Calculations on HfNi5 (F-43m) with PET-OMat-S (machine-learned potential) yield a cell volume V (Z = 4) of 294.7 Å³. With optB88-vdW, we obtain for tetragonal LaLi₅F₈ (I4̄m2) a volume of the conventional unit cell (Z = 2) of 316.8 Å³.